[HSE] NaLiPtO3 [P21/m]: computed Eg (direct) = 3.55 eV, bandgap calculated with spin–orbit coupling (SOC) = 3.26 eV, computed smallest direct gap including spin–orbit coupling (SOC) = 3.50 eV
[HSE] SrWON2 [Pca2_1]: computed Eg (direct) = 2.00 eV, bandgap calculated with spin–orbit coupling (SOC) = 1.98 eV, computed smallest direct gap including spin–orbit coupling (SOC) = 1.98 eV
[HSE] Dy2Sn2O7 [Fd-3m] (remark: 4f levels left out): computed Eg (direct) = 4.53 eV, bandgap calculated with spin–orbit coupling (SOC) = 4.52 eV
[HSE] Cs2GeTe4 [Pnma]: computed Eg (direct) = 1.03 eV, bandgap calculated with spin–orbit coupling (SOC) = 0.93 eV, computed smallest direct gap including spin–orbit coupling (SOC) = 0.96 eV
[r²SCAN] K2O2 [Cmce]: computed Eg (direct) = 3.02 eV
[HSE] NaGeTaO5 [C2/c]: computed Eg (direct) = 5.16 eV, bandgap calculated with spin–orbit coupling (SOC) = 5.14 eV, computed smallest direct gap including spin–orbit coupling (SOC) = 5.14 eV
[HSE] NaBa2IO6 [Fm-3m]: computed Eg (direct) = 4.39 eV, bandgap calculated with spin–orbit coupling (SOC) = 4.39 eV, computed smallest direct gap including spin–orbit coupling (SOC) = 4.39 eV
[HSE] C3H4N2S [Pbca]: computed Eg (direct) = 4.27 eV, bandgap calculated with spin–orbit coupling (SOC) = 4.27 eV